First-principles data

DFT-PBE gives Hf2GeSiO8 (No. 35) a unit cell volume of 257.8 Å³, a number of formula units Z of 2 and a volume per atom of 10.74 Å³.
r2SCAN+SOC gives Al4NP3 (Cm) a unit cell volume of 280.4 Å³, a number of atoms in the cell of 16 and a volume per atom of 17.52 Å³.
DFT-r2SCAN gives Zr8Al4C11 (No. 166) a unit cell volume (hexagonal axes) of 867.3 Å³, a number of atoms in the cell of 69 and a volume per atom of 12.57 Å³.
DFT-r2SCAN predicts that perovskite potassium magnesium hydride has a unit cell volume of 63.35 Å³ and a number of formula units Z of 1.